{"formula": "NbVF6", "sg": "Fm-3m", "xc": "MS0", "remark": "not the ground state", "unit-cell volume (32 atoms) [Å³]": 521.5}
{"formula": "SrCd", "sg": "Pm-3m", "xc": "r²SCAN", "unit-cell volume (2 atoms) [Å³]": 66.00}
{"formula": "Ba3O", "sg": "Cmme, #67", "xc": "r²SCAN", "unit-cell volume (16 atoms) [Å³]": 894.5}
{"formula": "Zr4V3CrGe4", "sg": "C2/m, #12", "xc": "HSE06", "unit-cell volume (24 atoms) [Å³]": 395.7}
{"formula": "K2NaRhI4Br2", "sg": "C2/m, #12", "xc": "LDA", "unit-cell volume [Å³]": 660.9, "number of atoms in the cell": 20}
{"formula": "TiNbMoPt", "sg": "F-43m, #216", "xc": "BEEF-vdW", "unit-cell volume (Z = 4) [Å³]": 261.8, "volume per atom [Å³]": 16.36}
{"formula": "Ba2Pt3Zn5", "sg": "Ibam", "xc": "r²SCAN", "unit-cell volume [Å³]": 841.6, "number of atoms in the cell": 40}
{"formula": "LaAu2Ge2", "sg": "I4/mmm, #139", "xc": "r2SCAN+rVV10", "unit-cell volume (10 atoms) [Å³]": 206.4}
{"formula": "Ba4PuRu3O12", "sg": "R-3m, #166", "xc": "r²SCAN", "unit-cell volume (hexagonal axes, 60 atoms) [Å³]": 872.4}
{"formula": "Zn2SSe", "sg": "Pmn21, #31", "xc": "PET-OMAD-S (machine-learned potential)", "unit-cell volume [Å³]": 165.9, "number of formula units Z": 2}
{"formula": "ThPt2B2C", "sg": "I4/mmm", "xc": "r²SCAN", "unit-cell volume (12 atoms) [Å³]": 159.8, "volume per atom [Å³]": 13.32}
{"formula": "K2AgFeF6", "sg": "R-3, #148", "xc": "r2SCAN+U", "unit-cell volume (hexagonal axes) [Å³]": 463.2, "number of formula units Z": 3}
{"formula": "Ti3MoWAl", "sg": "I4/mmm, #139", "xc": "HISS", "unit-cell volume [Å³]": 382.7, "number of formula units Z": 4}
{"formula": "Mn2WO5", "sg": "C2/c, #15", "xc": "r2SCAN+U", "unit-cell volume [Å³]": 379.5, "number of atoms in the cell": 32}
{"formula": "MgLi2SiTe4", "sg": "I-42m, #121", "xc": "HSE06", "unit-cell volume (16 atoms) [Å³]": 482.6}
{"formula": "Lu2Po2Se", "sg": "R-3m, #166", "xc": "r2SCAN+rVV10", "unit-cell volume (hexagonal axes) [Å³]": 470.6, "number of formula units Z": 3}
{"formula": "OH2Br2Cl", "sg": "P1, #1", "xc": "optB86b-vdW", "unit-cell volume (12 atoms) [Å³]": 243.7}
{"formula": "cubic NaTaO3", "xc": "SevenNet-0 (machine-learned potential)", "unit-cell volume (Z = 1) [Å³]": 63.16}
{"formula": "Co3Pt", "sg": "I4/mmm, #139", "xc": "r²SCAN", "unit-cell volume [Å³]": 291.1, "number of formula units Z": 6, "volume per atom [Å³]": 12.13}
{"formula": "Ca3IrO5", "sg": "Pmma, #51", "xc": "r²SCAN", "unit-cell volume (Z = 8) [Å³]": 1020}
{"formula": "LuCoIn2", "sg": "Cmcm, #63", "xc": "r²SCAN", "unit-cell volume (16 atoms) [Å³]": 323.5, "volume per atom [Å³]": 20.22}
{"formula": "LaAuZnGe2", "sg": "I-4m2", "xc": "r²SCAN", "unit-cell volume [Å³]": 203.1, "number of formula units Z": 2}
{"formula": "LuYAl2O6", "sg": "Pmc21, #26", "xc": "r²SCAN", "unit-cell volume (Z = 2) [Å³]": 201.0}
{"formula": "HfW2N2", "sg": "Immm, #71", "xc": "r²SCAN", "unit-cell volume [Å³]": 119.6, "number of atoms in the cell": 10, "volume per atom [Å³]": 11.96}